Computed values

[r2SCAN+rVV10] CsCl₂F in #160: mean surface energy of the equilibrium shape = 0.18 J/m², flatness of the equilibrium shape = 1
[r2SCAN+rVV10] CsSe₄S₅ in #2: mean surface energy of the equilibrium shape = 0.21 J/m², share of the equilibrium shape on its main form of face = 27 %, flatness of the equilibrium shape = 1.07, elongation of the equilibrium shape = 1.53, sphericity of the equilibrium shape = 0.86, formation energy of a 5 nm particle = -0.155 eV per atom
[r2SCAN+rVV10] PdCd₄ in #87: mean surface energy of the equilibrium shape = 0.92 J/m², flatness of the equilibrium shape = 1, elongation of the equilibrium shape = 1.02, sphericity of the equilibrium shape = 0.92, formation energy of a 5 nm particle = -0.068 eV per atom
[DFT-PBEsol] Zr₂Fe₃Ge in #194: mean surface energy of the equilibrium shape = 2.478 J/m², flatness of the equilibrium shape = 1.06, elongation of the equilibrium shape = 1, sphericity of the equilibrium shape = 0.98, formation energy of a 5 nm particle = -0.228 eV per atom
[DFT-r2SCAN] HfZr₃O in #146: mean surface energy of the equilibrium shape = 1.904 J/m², share of the equilibrium shape on its main form of face = 32 %, flatness of the equilibrium shape = 1, elongation of the equilibrium shape = 1.02, sphericity of the equilibrium shape = 0.95, formation energy of a 5 nm particle = -0.934 eV per atom